Calculated properties

Ba3IrAu (space group P21/m) by DFT-r2SCAN → ⟨q_Bader⟩(Ba) 1.01 e, ⟨q_Bader⟩(Ir) -1.29 e, ⟨q_Bader⟩(Au) -1.74 e
cadmoselite (CdSe) by BEEF-vdW (remark: without LO-TO splitting) → highest phonon wavenumber at q = 0 (without LO–TO splitting) 170 1/cm
LuCu5 (space group F-43m, no. 216) by DFT-r2SCAN (remark: metallic, and in good metals electrons carry most of the heat) → B/G 3.01, longitudinal speed of sound 4.33 km s⁻¹, transverse acoustic velocity 2.08 km s⁻¹, Debye velocity 2.33 km s⁻¹, Debye temperature θD 290 K, minimum phonon thermal conductivity 0.82 W/m·K
LiBrF4 (space group I-4) by DFT-r2SCAN → conduction-band density-of-states effective mass 4.2 mₑ, Nc at 300 K 2.2e+20 per cm³, energy of the next conduction band above the lowest one 0.36 eV, effective mass of holes 5.4 mₑ, valence-band density-of-states effective mass 5.5 mₑ, valence band effective density of states Nv at 300 K 3.2e+20 per cm³
Rb2LiInBi2 (space group Ibam, no. 72) by r2SCAN+rVV10 → convex hull distance ΔE_hull 0.0 meV per atom, atomization energy per atom 2.38 eV/atom, density ρ 5.54 g/cm³, formation energy with SOC -0.538 eV/atom
WTiSi3C5 (space group P3m1), -2.4% uniaxial strain along [11-20] by DFT-PBEsol → softest optical mode frequency at q = 0 (negative if unstable) 66.56 1/cm
half-Heusler TaFeSb, n-type carriers by r2SCAN+SOC (remark: The undoped crystal's own electrons and holes change the coefficient by 10 μV/K or more up to 10¹⁸ per cm³ at 900 K, and the second set's often at heavier doping and lower temperature too. Those values hang on the gap, and on giving electrons and holes the same relaxation time. HSE06 gives these bands a gap of 1.57 eV) → thermopower S with 1e+18 carriers/cm³ at 600 K -564 μV K⁻¹, thermopower S with 1e+19 carriers/cm³ at 600 K -367 μV K⁻¹, thermopower S with 1e+20 carriers/cm³ at 600 K -181 μV K⁻¹, thermopower S with 1e+21 carriers/cm³ at 600 K -67 μV K⁻¹
Co4AuSe8 (space group F-43m, no. 216) by DFT-r2SCAN → mean atomic volume 19.6 Å^3/atom
Sr2PbPtO6 (space group P2_1/c, no. 14) by DFT-r2SCAN → convex hull distance ΔE_hull 19 meV per atom, atomization energy per atom 4.72 eV/atom, density ρ 8.21 g/cm³, formation energy with SOC -1.797 eV/atom
V4CN (space group P-3m1, no. 164) by r2SCAN+rVV10 → calculated Eg 0.00 eV
WPt3 (space group Pmmm, no. 47) by PET-OMAD-S (machine-learned potential) → softest optical mode frequency at q = 0 (negative if unstable) 91.49 1/cm
Sr2Mg4SnGe3 (space group P-4m2, no. 115) by DFT-r2SCAN → Sr 4d PDOS at EF (states/eV/Sr atom) 0.10, Sn 5s PDOS at EF (states/eV/Sn atom) 0.028, Sn 5p PDOS at EF (states/eV/Sn atom) 0.34, Ge 4s PDOS at EF (states/eV/Ge atom) 0.017, Ge 4p PDOS at EF (states/eV/Ge atom) 0.35